r2SCAN+rVV10 shifted to the HSE06 gap gives C12H9ClMnN8 (No. 2) a calculated offset of the absorption onset above the band gap of 0.13 eV, a direct-transition absorption onset at α = 10 × 10⁴ cm⁻¹ of 3.77 eV, a direct contribution to the absorption coefficient at 589 nm of 0.00 per μm and a photovoltaic efficiency limit of a 0.5 μm film from direct optical transitions of 4.8 %.
r2SCAN+rVV10 gives ScI3 (R-3) (at 300 K) a κ_lat of 1.2 W/m·K, an isotope-pure lattice thermal conductivity (LTC) of 1.2 W/m·K, a phonon thermal conductivity for a grain size of 100 nm of 0.99 W/m·K, a phonon thermal diffusivity of 1.2 mm²/s, a heat capacity at constant volume (C_v) of 1.06 MJ/(m³ K) and an anharmonic phonon linewidth as a percentage of phonon frequency (weighted by heat capacity) of 2.1.
DFT-PBEsol predicts that BaAuSi (P63/mmc) has a density of states within about 0.2 eV of the Fermi energy of 0.715 states/eV per atom, a Voigt–Reuss–Hill shear modulus of 24.56 GPa, a Young's modulus (Voigt–Reuss–Hill average) of 65.18 GPa, a single-crystal elastic constant C11 of 109.3 GPa, a single-crystal elastic constant C12 of 64.21 GPa and a single-crystal elastic constant C13 of 37.08 GPa.
DFT-PBEsol predicts that CoFePd2 (No. 44) has a density of states within about 0.2 eV of the Fermi energy of 0.956 states/eV per atom, an average v_F of 2.571 10⁵ m/s, a near-E_F spin polarization of -70.40 %, a largest local magnetic moment (spin contribution) of 2.936 μ_B, a magnetocrystalline anisotropy per atom (positive favours an easy axis over an easy plane) of -0.128 meV/atom and a MCA energy density (+ easy axis, − easy plane) of -1.567 MJ/m³.
DFT-r2SCAN predicts that Sn7Rh2Sr3 (No. 65) has an interband part of Im ε(ω) at a photon energy of 0.5 eV of 84, an interband part of Im ε(ω) at a photon energy of 0.75 eV of 37, an interband part of Im ε(ω) at a photon energy of 1 eV of 36, an interband part of Im ε(ω) at a photon energy of 1.25 eV of 28, an interband part of Im ε(ω) at a photon energy of 1.5 eV of 20 and an interband part of Im ε(ω) at a photon energy of 2 eV of 12.
r2SCAN+U predicts that MoPb2CsF8 (No. 2) has a convex hull distance ΔE_hull of 67 meV/atom, a crystallographic density D_x of 5.97 g/cc and an E_form (SOC) of -2.623 eV per atom.
DFT-HSE06 gives MnCuAs (No. 129) ((001) biaxial strain, ε = -3%) (remark: not the ground state; doubtful: it relaxed to a cell whose proportions differ from the given one's by over 8%) a volume per atom of 15.7 Å3/atom.
DFT-r2SCAN gives NdS2 (P21/c) (at 300 K) a κ_L along a in a single 100 nm grain of 2.0 W/m·K, a b-axis lattice thermal conductivity of a single 100 nm grain of 2.5 W/m·K and a lattice thermal conductivity κ_L of an individual 100 nm crystallite along the c axis of 2.2 W/m·K.
r2SCAN+rVV10 gives NpY2Cs3Te6 (No. 12) a magnitude of the Np spin magnetic moment with spin-orbit coupling of 3.71 μ_B.
DFT-r2SCAN gives Pd2Sr3 (No. 194) a crystallographic density D_x of 4.94 g/cc, an atomization energy per atom of 3.20 eV per atom and a density of states at the Fermi level of 0.272 per eV per atom.
PET-MAD-S 1.6 (machine-learned potential) predicts that TiScAs2 (No. 12) has a bulk elastic modulus of 93 GPa.
DFT-r2SCAN gives AlTa2HfC2 (No. 194) an interband part of Im ε(ω) at a photon energy of 3 eV of 17 and an interband part of Im ε(ω) at a photon energy of 5 eV of 9.7.
r2SCAN+U predicts that Ni3Se4O10Cl2 (No. 12) has a conduction-band density-of-states effective mass of 8.1 mₑ, an effective density of states for electrons at T = 300 K of 5.8e+20 cm⁻³, a separation between the lowest conduction band and the next one of the same spin of 0.00 eV, a ΔE from CBM to opposite-spin CBM of 0.09 eV, a hole eff. mass of 1.8 mₑ and a density of states effective mass of holes of 1.6 mₑ.
r2SCAN+rVV10 gives I41/amd Mg2NF(001) on P-4m2 AlGaAs2(100) [zincblende (110)] a W_sep of 0.634 J m⁻², a minimum distance across the interface d_min of 1.88 angstrom and an interfacial dipole shift of -1.35 eV.
r2SCAN+rVV10 predicts that Pnma SrRuO3(010) on Cm InGa3N4(010) [wurtzite (11-20)] (remark: this method failed a lab check: work of separation) has a W_sep of 3.06 J m⁻².
r2SCAN+U shifted to the HSE06 gap gives Ca3Fe7Si6O24 (P1) a n_∞ of 1.92, an ε_∞ of 3.67, an index of refraction at 589 nm of 1.97, a double refraction at long wavelengths of 0.003, a birefringence at a wavelength of 589 nm of 0.007 and a direct-transition absorption onset at α = 1 × 10⁴ cm⁻¹ of 2.53 eV.